Compound & Symmetry & Functional & Result & experiment \\
\hline
SrCuCr₂O₈ & P1̄, No. 2 & r²SCAN + spin-orbit coupling & μ_orb of Cu (spins ∥ [0.25 1 0.56]) 0.030 μ_B; μ_orb of Cu (spins ∥ [1 0.56 −0.83]) 0.032 μ_B & - \\
WPN (101̄4) & P6̄m2, No. 187 & r²SCAN & specific surface energy 1.9 J m⁻² & - \\
LaRhN & P4₂/mmc, No. 131 & r²SCAN & shear modulus G 46.3 GPa; Young's modulus (Y) 125 GPa; Poisson's ratio ν 0.35; mass density 7.87 g cm⁻³; K 135 GPa; Ranganathan–Ostoja-Starzewski anisotropy index 2.0 & - \\
Hf4InN & P2/m & r²SCAN & bulk modulus K 137 GPa & - \\
skutterudite IrSb₃ & - & r²SCAN & band-gap shift per unit pressure 38.7 meV/GPa; calculated hydrostatic deformation potential of the gap (dE_g/dlnV) -4.20 eV; calculated V(∂Eg^dir/∂V) -4.20 eV; K 108 GPa & bulk modulus = 105 GPa (skutterudite, powder, 298 K, Birch fit below 10 GPa, B0' fixed at 6, high-pressure XRD) \\
HfZrPt6 & P63/mmc & r²SCAN & R(450 nm) 56 %; R(550 nm) 55 %; R(633 nm) 55 %; R(650 nm) 55 % & - \\
Nb3Mn3Ge2Si & P-62m & r²SCAN & EFG Vzz (Nb) -3.43 ×10²¹ V/m²; Nb-site field-gradient asymmetry parameter 0.69; modulus of the niobium nuclear quadrupole coupling e²Qq/h 26.6 MHz; highest NQR transition frequency for Nb 4.26 MHz; EFG Vzz (Mn) 1.41 ×10²¹ V/m²; Mn-site field-gradient asymmetry parameter 0.64 & - \\
TlAg₃VSe₄ & P4̄3m, No. 215 & r²SCAN+rVV10 & density of states at the Fermi level with spin-orbit coupling 0.22 per eV per atom & - \\